crystal & space group & theory & result \\
\hline
PdCoGe$_{2}$Si$_{2}$ & R-3m & DFT (r2SCAN) & cell volume V (hexagonal axes) 272.9 Å³; number of atoms in the cell 18 \\
BaZrO3 & R-3 & r2SCAN+rVV10 & volume of the conventional unit cell (hexagonal axes) 485.7 Å³; number of atoms in the cell 30 \\
CaAlPO & P63mc & SOGGA11 & unit cell volume 145.6 Å³; number of formula units Z 2 \\
Zn$_{4}$HgSe$_{2}$Te$_{3}$ & R3m & hybrid DFT (HSE06) & volume of the unit cell (hexagonal axes) 835.5 Å³; number of formula units Z 3 \\
AlLi$_{7}$ & P-1 & DFT (PBEsol) & unit cell volume 144.1 Å³; number of formula units Z 1; volume per atom 18.01 Å³ \\
CuN4H12I4 & C2/m & r2SCAN+rVV10 & unit cell volume 627.1 Å³; number of formula units Z 2 \\
MnMo$_{2}$W$_{2}$ & P4/nmm & DFT (r2SCAN) & unit cell volume (Z = 2) 152.3 Å³ \\
rutile SnO2 & P42/mnm & DFT (LDA) & unit cell volume (Z = 2) 71.33 Å³ \\